With r2SCAN meta-GGA, we obtain for the (10$\bar{2}$) facet of V$_{3}$Mn$_{5}$Si$_{16}$ in C2/m a WF of 4.2 eV. With r2SCAN meta-GGA, we obtain for the (010) facet of Sc$_{4}$Sb$_{3}$Se in Cmmm (terminated by Sc$_{2}$Sb$_{2}$ over Sc$_{2}$SbSe) a WF of 4.0 eV. Calculations on the (111) facet of perovskite-type YRh$_{3}$B in Pm$\bar{3}$m (terminated by half a plane of B over YRh$_{3}$) with r2SCAN meta-GGA yield a WF of 4.5 eV. Calculations on the (11$\bar{2}$0) facet of Nb$_{3}$S$_{4}$ in P6$_{3}$/m (terminated by S over Nb and NbS) with r2SCAN meta-GGA yield a WF of 3.7 eV. With DFT (PBEsol), we obtain for the (11$\bar{2}$0) facet of CoNi$_{2}$Cu$_{5}$ in R3m (5.0 Å film) a WF of 4.5 eV. Calculations on the (001) facet of beta′-NbRu (terminated by Ru over Nb) with r2SCAN meta-GGA yield a WF of 4.2 eV. Calculations on the (100) surface of RuRh2Pt in I4/mmm (3.8 Å film) with r²SCAN+SOC yield a WF of 5.3 eV. With r²SCAN+rVV10, we obtain for the (102) facet of Sc$_{3}$CuSi$_{2}$ in Pnma a WF of 3.2 eV. With r2SCAN meta-GGA, we obtain for the (0001) surface of InRu2O6 in P-3m1 (ending in In over 3 O) a WF of 5.9 eV. Calculations on the (001) facet of ordered PbSe$_{0.8}$Te$_{0.2}$ in Immm (10.9 Å film) with DFT-LDA yield a WF of 4.7 eV. With r2SCAN meta-GGA, we obtain for the (031) facet of Be$_{6}$B$_{2}$S in Immm a WF of 3.5 eV. With r2SCAN meta-GGA, we obtain for the (111) facet of Sc$_{6}$Rh$_{7}$Al$_{16}$ in Fm$\bar{3}$m (terminated by 3 Al over Rh$_{4}$Al$_{2}$) a WF of 4.4 eV. With r2SCAN meta-GGA, we obtain for the (310) facet of Zn$_{3}$AsTe$_{2}$ in Cmc2$_{1}$ a WF of 5.2 eV. Experiment gives MoSi2 (I4/mmm) a work function of 4.73 eV. With DFT (PBEsol), we obtain for the (101) surface of alpha-MoSi2 in I4/mmm a WF of 5.0 eV.